{"formula": "amorphous SiO2/largely crystalline HfO2 with an oxide layer of 50% Ga and 50% Ti", "xc": "r²SCAN with HSE06's opening", "remark": "a learned potential made the glass", "theoretical slab band gap [eV]": 4.465}